Computed values

## Sr2Ag3Ga5 in P-4m2, no. 115
r2SCAN meta-GGA results
energy above the hull (EAH): 50 meV atom⁻¹
cohesive energy: 2.98 eV per atom
DOS at E_F: 0.34 per eV per atom
band-structure Sommerfeld coefficient γ_band: 8.1 mJ/(mol K²)
mass per unit volume: 6.44 g/cm^3

## V6Cr5Ni in Immm
r2SCAN meta-GGA results
energy above the hull (EAH): 37 meV atom⁻¹
cohesive energy: 4.20 eV per atom
DOS at E_F: 0.77 per eV per atom
band-structure Sommerfeld coefficient γ_band: 21.8 mJ/(mol K²)
mass per unit volume: 6.87 g/cm^3

## Sc6Pt5Ag in Immm, no. 71
r2SCAN meta-GGA results
energy above the hull (EAH): 9 meV atom⁻¹
cohesive energy: 5.77 eV per atom
DOS at E_F: 0.64 per eV per atom
band-structure Sommerfeld coefficient γ_band: 18.1 mJ/(mol K²)
mass per unit volume: 10.4 g/cm^3
heat of formation with spin-orbit effects included: -1.130 eV per atom

## K2Pd2USe4 in C2/m, no. 12
r2SCAN+rVV10 results
energy above the hull (EAH): 38 meV atom⁻¹
cohesive energy: 4.19 eV per atom
DOS at E_F: 0.32 per eV per atom
band-structure Sommerfeld coefficient γ_band: 6.75 mJ/(mol K²)
mass per unit volume: 6.30 g/cm^3
heat of formation with spin-orbit effects included: -1.131 eV per atom

## SrMgAu2Zn in I-4m2
r2SCAN meta-GGA results
energy above the hull (EAH): 8 meV atom⁻¹
cohesive energy: 2.98 eV per atom
DOS at E_F: 0.45 per eV per atom
band-structure Sommerfeld coefficient γ_band: 5.30 mJ/(mol K²)
mass per unit volume: 8.51 g/cm^3
heat of formation with spin-orbit effects included: -0.634 eV per atom

## Pt2CoGa in I4/mmm
r2SCAN meta-GGA results
energy above the hull (EAH): 2 meV atom⁻¹
cohesive energy: 5.18 eV per atom
DOS at E_F: 0.25 per eV per atom
band-structure Sommerfeld coefficient γ_band: 2.32 mJ/(mol K²)
mass per unit volume: 15.44 g/cm^3
heat of formation with spin-orbit effects included: -0.418 eV per atom

## Mg2Rh5GaB2 in P4/mbm, no. 127
r2SCAN meta-GGA results
energy above the hull (EAH): 0.0 meV atom⁻¹
cohesive energy: 5.29 eV per atom
DOS at E_F: 0.25 per eV per atom
band-structure Sommerfeld coefficient γ_band: 5.8 mJ/(mol K²)
mass per unit volume: 8.58 g/cm^3

## Ba3LaZn4 in P4/mmm, no. 123
r2SCAN meta-GGA results
energy above the hull (EAH): 55 meV atom⁻¹
cohesive energy: 2.19 eV per atom
DOS at E_F: 0.63 per eV per atom
band-structure Sommerfeld coefficient γ_band: 11.84 mJ/(mol K²)
mass per unit volume: 5.31 g/cm^3

## K2Pu2I2Cl5 in I4/mmm, no. 139
r2SCAN+rVV10 results
energy above the hull (EAH): 103 meV atom⁻¹
cohesive energy: 3.81 eV per atom
DOS at E_F: 0.56 per eV per atom
band-structure Sommerfeld coefficient γ_band: 14.6 mJ/(mol K²)
mass per unit volume: 3.81 g/cm^3
heat of formation with spin-orbit effects included: -2.058 eV per atom

## Ag3Au2Zn in Cmmm
r2SCAN meta-GGA results
energy above the hull (EAH): 26 meV atom⁻¹
cohesive energy: 2.91 eV per atom
DOS at E_F: 0.27 per eV per atom
band-structure Sommerfeld coefficient γ_band: 3.78 mJ/(mol K²)
mass per unit volume: 12.89 g/cm^3
heat of formation with spin-orbit effects included: -0.092 eV per atom

## MgAu3Zn2 in P4/mmm
r2SCAN meta-GGA results
energy above the hull (EAH): 7 meV atom⁻¹
cohesive energy: 2.84 eV per atom
DOS at E_F: 0.23 per eV per atom
band-structure Sommerfeld coefficient γ_band: 3.24 mJ/(mol K²)
mass per unit volume: 12.73 g/cm^3
heat of formation with spin-orbit effects included: -0.365 eV per atom

## ZrBeSi in P63/mmc
r2SCAN meta-GGA results
energy above the hull (EAH): 0.0 meV atom⁻¹
cohesive energy: 5.50 eV per atom
DOS at E_F: 0.14 per eV per atom
band-structure Sommerfeld coefficient γ_band: 0.96 mJ/(mol K²)
mass per unit volume: 4.89 g/cm^3
measured: density = 4.95 g/cm³ (filled NiAs type, X-ray diffraction)

## La3CoGe2 in Pnma, no. 62
r2SCAN meta-GGA results
energy above the hull (EAH): 62 meV atom⁻¹
cohesive energy: 4.75 eV per atom
DOS at E_F: 0.42 per eV per atom
band-structure Sommerfeld coefficient γ_band: 5.94 mJ/(mol K²)
mass per unit volume: 6.55 g/cm^3

## VWSe4 in P-6m2, no. 187
r2SCAN+rVV10 results
energy above the hull (EAH): 4 meV atom⁻¹
cohesive energy: 4.75 eV per atom
DOS at E_F: 0.07 per eV per atom
band-structure Sommerfeld coefficient γ_band: 1.02 mJ/(mol K²)
mass per unit volume: 7.40 g/cm^3
heat of formation with spin-orbit effects included: -0.719 eV per atom

## Ca2Ir2Cu in Immm, no. 71
r2SCAN meta-GGA results
energy above the hull (EAH): 1 meV atom⁻¹
cohesive energy: 4.87 eV per atom
DOS at E_F: 0.34 per eV per atom
band-structure Sommerfeld coefficient γ_band: 4.00 mJ/(mol K²)
mass per unit volume: 8.74 g/cm^3
heat of formation with spin-orbit effects included: -0.400 eV per atom

## SrCuIn5 in P4/mmm
r2SCAN meta-GGA results
energy above the hull (EAH): 71 meV atom⁻¹
cohesive energy: 2.77 eV per atom
DOS at E_F: 0.46 per eV per atom
band-structure Sommerfeld coefficient γ_band: 7.49 mJ/(mol K²)
mass per unit volume: 6.91 g/cm^3

## ScMgIr4Ga2 in P4/mmm, no. 123
r2SCAN meta-GGA results
energy above the hull (EAH): 0.0 meV atom⁻¹
cohesive energy: 5.69 eV per atom
DOS at E_F: 0.17 per eV per atom
band-structure Sommerfeld coefficient γ_band: 3.12 mJ/(mol K²)
mass per unit volume: 13.97 g/cm^3
heat of formation with spin-orbit effects included: -0.673 eV per atom

## Cu11Ga3 in Amm2, no. 38
r2SCAN meta-GGA results
energy above the hull (EAH): 0.0 meV atom⁻¹
cohesive energy: 3.76 eV per atom
DOS at E_F: 0.30 per eV per atom
band-structure Sommerfeld coefficient γ_band: 9.9 mJ/(mol K²)
mass per unit volume: 8.96 g/cm^3

## Sc3NSe in Cmcm
r2SCAN meta-GGA results
energy above the hull (EAH): 63 meV atom⁻¹
cohesive energy: 5.43 eV per atom
DOS at E_F: 0.57 per eV per atom
band-structure Sommerfeld coefficient γ_band: 6.70 mJ/(mol K²)
mass per unit volume: 4.63 g/cm^3

## Y4Mg3Pt in P4/mmm, no. 123
r2SCAN meta-GGA results
energy above the hull (EAH): 41 meV atom⁻¹
cohesive energy: 3.82 eV per atom
DOS at E_F: 0.69 per eV per atom
band-structure Sommerfeld coefficient γ_band: 12.96 mJ/(mol K²)
mass per unit volume: 5.03 g/cm^3
heat of formation with spin-orbit effects included: -0.404 eV per atom

## EuMn2O5 in Pbam, no. 55
r2SCAN+U results
energy above the hull (EAH): 0.0 meV atom⁻¹
DOS at E_F: 0.24 per eV per atom
band-structure Sommerfeld coefficient γ_band: 4.56 mJ/(mol K²)
mass per unit volume: 6.25 g/cm^3
measured: density = 6.32 g/cm³ (X-ray)

## YCo2CP in Cmcm
r2SCAN meta-GGA results
energy above the hull (EAH): 110 meV atom⁻¹
cohesive energy: 5.55 eV per atom
DOS at E_F: 0.54 per eV per atom
band-structure Sommerfeld coefficient γ_band: 6.40 mJ/(mol K²)
mass per unit volume: 6.61 g/cm^3

## Eu2Pt2In in C2/c
r2SCAN meta-GGA results
energy above the hull (EAH): 0.0 meV atom⁻¹
cohesive energy: 4.63 eV per atom
DOS at E_F: 0.65 per eV per atom
band-structure Sommerfeld coefficient γ_band: 7.60 mJ/(mol K²)
mass per unit volume: 11.29 g/cm^3
heat of formation with spin-orbit effects included: -0.982 eV per atom

## Ti3FePd12 in P-6m2
r2SCAN meta-GGA results
energy above the hull (EAH): 2 meV atom⁻¹
cohesive energy: 4.78 eV per atom
DOS at E_F: 0.15 per eV per atom
band-structure Sommerfeld coefficient γ_band: 5.8 mJ/(mol K²)
mass per unit volume: 10.44 g/cm^3